Q: What does r2SCAN meta-GGA give for Cu2EuSrS2F2 (P4mm, #99)?
A: The cell volume per atom is 16.6 A^3/atom.